Simulation summary

1. KSr2SbBr8 (space group P2/m): r²SCAN+rVV10 electron effective mass along [101] 0.35 m_e, electron effective mass along an axis tilted 2 degrees from [101̄] 3.8 m_e
2. Au₂K₃RbSb₂ (space group Pm): r²SCAN+rVV10 b-axis electron effective mass 0.19 m_e, electron effective mass at 20° from the c axis 0.65 m_e, electron eff. mass (20° off the (100) normal) 0.75 m_e
3. CdCl2-type CdBr2 (space group R-3m): r²SCAN+rVV10 in-plane (ab) electron effective mass 0.29 m_e, effective electron mass in the c direction 0.31 m_e
4. HfMo2O8 (space group P-3m1): r²SCAN+rVV10 in-plane (ab) electron effective mass 0.74 m_e, effective electron mass in the c direction 10 m_e
5. RuSnMnO₆ (space group P4₂nm): r²SCAN+U in-plane (ab) electron effective mass 2.9 m_e, effective electron mass in the c direction 1.2 m_e
6. ScCsPo₂ (space group P6₃/mmc): r²SCAN+rVV10 in-plane (ab) electron effective mass 0.56 m_e, effective electron mass in the c direction 0.86 m_e
7. Ag2SnSeS2 (space group Cmc21): r²SCAN+rVV10 effective electron mass in the c direction 0.082 m_e, b-axis electron effective mass 0.12 m_e, a-axis electron effective mass 0.14 m_e
8. C₁₀H₁₉N₂O₅P (space group P1̄): r²SCAN+rVV10 electron effective mass along an axis tilted 17 degrees from [101̄] 30 m_e, electron eff. mass (17° off the (100) normal) 38 m_e
9. PaTbSr₂P₄ (space group P2/m): r²SCAN+rVV10 electron effective mass along an axis tilted 3 degrees from [101] 0.27 m_e, b-axis electron effective mass 0.30 m_e, electron effective mass along an axis tilted 4 degrees from [101̄] 1.4 m_e
10. AgO₄F (space group C2/m): r²SCAN+rVV10 electron effective mass along an axis tilted 10 degrees from [101] 1.3 m_e, b-axis electron effective mass 1.5 m_e, electron effective mass along an axis tilted 20 degrees from [101̄] 2.2 m_e
11. KUSi2O7 (space group P4/mbm): r²SCAN+U in-plane (ab) electron effective mass 28 m_e, effective electron mass in the c direction 1.5 m_e
12. Cu₂Gd₂O₂TeS (space group P4mm): r2SCAN in-plane (ab) electron effective mass 0.41 m_e, effective electron mass in the c direction 0.74 m_e
13. SrTeSe₂ (space group Pm): r²SCAN+rVV10 b-axis electron effective mass 0.19 m_e, electron effective mass perpendicular to the ab plane 0.26 m_e, a-axis electron effective mass 0.90 m_e
14. InNa₂RbBr₆ (space group R3): r²SCAN+rVV10 in-plane (ab) electron effective mass 0.73 m_e, effective electron mass in the c direction 0.94 m_e
15. Tl₄K₃RbCl₈ (space group R3̄m): r²SCAN+rVV10 in-plane (ab) electron effective mass 0.45 m_e, effective electron mass in the c direction 0.67 m_e
16. Fe₂Sr₂O₅ (space group Pbcm): r²SCAN+U effective electron mass in the c direction 11 m_e, a-axis electron effective mass 11 m_e, b-axis electron effective mass 48 m_e